{"formula": "ThPb", "sg": "Fm-3m", "xc": "r2SCAN", "unit cell volume [Å³]": 272.4, "number of formula units Z": 4}
{"formula": "Mg₂Na₂CS", "sg": "P4mm", "xc": "PET-MAD-S 1.6 (machine-learned potential)", "unit cell volume (6 atoms) [Å³]": 109.4}
{"formula": "ordered Zr₀.₅Ti₀.₅N", "sg": "P4/mmm", "xc": "PBEsol", "unit cell volume (4 atoms) [Å³]": 42.84, "volume per atom [Å³]": 10.71}
{"formula": "Cu₃Pt", "sg": "Pmmm", "xc": "WC", "unit cell volume (4 atoms) [Å³]": 50.13}
{"formula": "MgCaSiCO₆", "sg": "R3", "xc": "PBEsol", "unit cell volume (hexagonal axes) [Å³]": 343.9, "number of formula units Z": 3, "volume per atom [Å³]": 11.46}
{"formula": "Ta2Nb3N5", "sg": "R-3m", "xc": "PET-OMat-S (machine-learned potential)", "unit cell volume (hexagonal axes) [Å³]": 330.0, "number of formula units Z": 3, "volume per atom [Å³]": 11.00}
{"formula": "NbHfO₄", "sg": "P4̄m2", "xc": "PBE", "unit cell volume [Å³]": 66.13, "number of atoms in the cell": 6, "volume per atom [Å³]": 11.02}
{"formula": "MoWSTe₃", "sg": "P3m1", "xc": "rVV10", "unit cell volume [Å³]": 146.1, "number of formula units Z": 1}
{"formula": "NaSF₅", "sg": "Pnma", "xc": "r2SCAN", "unit cell volume [Å³]": 391.4, "number of atoms in the cell": 28}
{"formula": "rubidium hexafluorotitanate (Rb₂TiF₆)", "sg": "P3̄m1", "xc": "PET-MAD-S 1.6 (machine-learned potential)", "unit cell volume (Z = 1) [Å³]": 143.3, "volume per atom [Å³]": 15.92}
{"formula": "hexagonal close-packed magnesium metal", "xc": "PET-OMAD-S (machine-learned potential)", "unit cell volume [Å³]": 44.82, "number of atoms in the cell": 2, "volume per atom [Å³]": 22.41}
{"formula": "Co₃GdP₂", "sg": "Pmmn", "xc": "r2SCAN", "unit cell volume [Å³]": 472.0, "number of atoms in the cell": 36, "volume per atom [Å³]": 13.11}
{"formula": "In₄BSb₅", "sg": "Imm2", "xc": "r2SCAN+SOC", "unit cell volume (Z = 2) [Å³]": 624.3}
{"formula": "Fe2Co3Ge", "sg": "P-3m1", "xc": "PBEsol", "unit cell volume [Å³]": 135.2, "number of atoms in the cell": 12}
{"formula": "Zr3IrCu2Zn3", "sg": "P-62m", "xc": "HSE06", "unit cell volume (9 atoms) [Å³]": 147.6, "volume per atom [Å³]": 16.40}
{"formula": "WGeSi", "sg": "Cm", "xc": "MACE-MPA-0 (machine-learned potential)", "unit cell volume (18 atoms) [Å³]": 259.2}
{"formula": "ZnMoV₂", "sg": "Immm", "xc": "BEEF-vdW", "unit cell volume (Z = 2) [Å³]": 114.0}
{"formula": "Ta₃SbO₁₀", "sg": "P4mm", "xc": "SevenNet-l3i5 (machine-learned potential)", "unit cell volume [Å³]": 267.0, "number of formula units Z": 1}
{"formula": "NiFeCa₃O₆", "sg": "R3̄c", "xc": "PBE+U", "unit cell volume (hexagonal axes) [Å³]": 776.2, "number of formula units Z": 6, "volume per atom [Å³]": 11.76}
{"formula": "Cd₂PoSe", "sg": "I4̄2d", "xc": "HSE06", "unit cell volume (16 atoms) [Å³]": 535.2}
{"formula": "Al₂Ni₃Mg₂Li", "sg": "P4/mmm", "xc": "r2SCAN", "unit cell volume (Z = 1) [Å³]": 114.7}
{"formula": "copper indium telluride (CuInTe₂)", "sg": "I4̄2d", "xc": "optB88-vdW", "unit cell volume [Å³]": 498.2, "number of atoms in the cell": 16, "volume per atom [Å³]": 31.14}
{"formula": "SnCu₂O₄", "sg": "Pbam", "xc": "PBEsol", "unit cell volume (14 atoms) [Å³]": 154.5, "volume per atom [Å³]": 11.04}
{"formula": "PtTa₃", "sg": "Pm3̄n", "xc": "LDA", "unit cell volume [Å³]": 132.3, "number of atoms in the cell": 8, "volume per atom [Å³]": 16.54}